Calculated properties

Q: What does r2SCAN give for AlRhRu2 in P2/m, #10?
A: The volume of the unit cell (Z = 1) is 54.58 Å³.

Q: What does HSE06 give for CdMg3Se2Te2 in R3m, #160?
A: The volume of the unit cell (hexagonal axes, 24 atoms) is 732.0 Å³.

Q: What does PBE give for Na2NbNO6 in R32?
A: The volume of the unit cell (hexagonal axes) is 465.8 Å³, the number of atoms in the cell is 30 and the volume per atom is 15.53 Å³.

Q: What does r2SCAN give for Pt4Sn in I4/m?
A: The volume of the unit cell is 161.9 Å³, the number of formula units Z is 2 and the volume per atom is 16.19 Å³.

Q: What does AM05 give for B2 CoFe?
A: The volume of the unit cell is 22.01 Å³ and the number of atoms in the cell is 2.

Q: What does rVV10 give for C14H12N2S4 in P-1 (remark: doubtful: the cell isn't fully relaxed)?
A: The volume of the unit cell is 351.4 Å³ and the number of atoms in the cell is 32.

Task: estimate the PET-OMAD-S (machine-learned potential) result for N2TaV in P-6, #174.
Answer: volume of the unit cell 122.7 Å³, number of atoms in the cell 12 and volume per atom 10.23 Å³

Q: What does r2SCAN give for La7Sn in Fm-3m, #225?
A: The volume of the unit cell is 1084 Å³ and the number of formula units Z is 4.